When Sr<sub>3</sub>Ge<sub>4</sub>Si<sub>2</sub> (C2/m) is calculated with r²SCAN, the states at the Fermi level is 0.33 per eV per atom. We ran r²SCAN on Y<sub>4</sub>LiSe<sub>5</sub> (I4/m) and found that its unscreened plasma energy of free electrons is 4.30 eV, its least unscreened plasma energy over polarisations is 3.68 eV, its lowest plasmon is 2.16 eV, its width of clear window above plasmon is 1.37 eV, its plasmonic quality −ε1/ε2 at 633 nm is 0.86 and its sunlight absorbed by an opaque piece is 48 %. We ran r²SCAN on Al<sub>2</sub>GaNi<sub>5</sub> (Cmmm) and found that its volume is 11.4 Å³/atom. We ran HSE06 on YPdAsO (P4/nmm) and found that its calculated band gap is 0.00 eV. When the (110) surface of Y4Fe3B6 (C2/m) (ending in half a plane of Y over 2 B and Y) is calculated with r²SCAN, the work function is 2.89 eV. When CuCl(100)/cubic ZnS(100), fit 2 is calculated with r²SCAN+rVV10, the work of separation is 1.65 J/m², the shortest distance across is 2.16 Å and the interface dipole is -0.64 eV. When Ni<sub>4</sub>CoBa<sub>2</sub>Ge<sub>4</sub> (C2/m) is calculated with r²SCAN, the states at the Fermi level is 0.58 per eV per atom. We ran r²SCAN on Ca2MgTcO6 (P21/c) and found that its net moment is 0.10 μB/atom. We ran r²SCAN+U on K3MoF6 (Fm-3m) and found that its density is 2.96 g/cm³ and its energy above competing phases is 55 meV/atom. When K3MoF6 (Fm-3m) is measured, the density is 3.23 g/cm³ ((NH4)3FeF6 type). We ran r²SCAN+rVV10 on demicheleite-(I) (bismuth thioiodide) (at 600 K) and found that its lattice thermal conductivity is 0.60 W/(m K), its isotopically pure lattice thermal conductivity is 0.60 W/(m K), its lattice thermal conductivity in 100 nm grains is 0.54 W/(m K), its lattice thermal diffusivity is 0.45 mm²/s, its isochoric heat capacity is 1.33 MJ/(m³ K) and its heat capacity weighted anharmonic linewidth percent of frequency is 5.0. When CuMn<sub>2</sub>As<sub>2</sub>O<sub>8</sub> (P-1) is calculated with r²SCAN+U, the quadrupole coupling size (Mn) is 28.5 MHz, the highest NQR line (Mn) is 8.40 MHz, the field gradient Vzz (As) is -4.69 ×10²¹ V/m², the field gradient's asymmetry (As) is 0.42, the quadrupole coupling size (As) is 35.3 MHz and the highest NQR line (As) is 18.2 MHz. When rhombohedral Ga<sub>2</sub>O<sub>3</sub>(01-12)/LaGaO<sub>3</sub>(110) is calculated with r²SCAN+rVV10, the work of separation is 1.84 J/m², the shortest distance across is 1.89 Å and the interface dipole is 0.872 eV.